GdY2Zn6Al6 (space group Fmmm, no. 69) by HSE06 => volume of the unit cell (Z = 4) 1115 Å³
Hf2Zr4FeSn2 (space group Amm2, no. 38) by MACE-MPA-0 (machine-learned potential) (remark: doubtful: it relaxed to a cell whose proportions differ from the given one's by over 8%) => cell volume 378.4 Å³, number of formula units Z 2
LaSbTe (space group P4/nmm, no. 129) by PBE => unit cell volume (Z = 2) 188.7 Å³
ScPd2Zn2 (space group P-3m1) by SCAN+rVV10 (remark: doubtful: the cell isn't fully relaxed) => unit cell volume (Z = 1) 85.42 Å³
NiO (space group R3m) by r2SCAN+U => volume of the conventional unit cell (hexagonal axes, 60 atoms) 551.4 Å³
K2Se5 (space group P212121, no. 19) by r2SCAN+rVV10 => cell volume V (Z = 4) 812.0 Å³, volume per atom 29.00 Å³
Na3Cu3P2S8 (space group P1) by PET-OMat-S (machine-learned potential) => unit-cell volume 330.9 Å³, number of atoms in the cell 16
In2AsSb (space group R-3m, no. 166) by PBE => volume of the conventional unit cell (hexagonal axes) 316.8 Å³, number of formula units Z 3
In2TiFCl4 (space group P4/mmm, no. 123) by MACE-MPA-0 (machine-learned potential) => volume of the unit cell 214.7 Å³, number of formula units Z 1
CaMgIn2 (space group Fm-3m, no. 225) by TPSS => unit cell volume 404.1 Å³, number of atoms in the cell 16
PbAg2IrF8 (space group P2/m, no. 10) by PBEsol => volume of the unit cell 174.3 Å³, number of atoms in the cell 12
Cs2Ge4O9 (space group P212121, no. 19) by r2SCAN0 => volume of the conventional unit cell 994.2 Å³, number of atoms in the cell 60
KGaO2 (space group I-42d, no. 122) by LDA => unit-cell volume 233.8 Å³, number of atoms in the cell 16
fluorite-type CoSi2 by revPBE => unit cell volume (12 atoms) 157.0 Å³
Sr4CuRh2O9 (space group C2, no. 5) by r2SCAN+U => cell volume 1300 Å³, number of atoms in the cell 96
CeSiO4 (space group I41/amd, no. 141) by HSE06 => volume of the conventional unit cell (Z = 4) 300.2 Å³, volume per atom 12.51 Å³